Calculated properties

Sr2Sn(OH)8 (P21/c) by r²SCAN+rVV10 → density 3.90 g/cm³, energy above competing phases -12 meV/atom, cohesive energy 4.32 eV/atom
ordered Ge0.8Si0.2 (C2/m, No. 12), biaxial ε∥ = -1.6%, (100) plane by Tersoff (force field) → energy relative to the unstrained cell 6.520 meV/atom, mean in-plane stress, positive in tension -3.033 GPa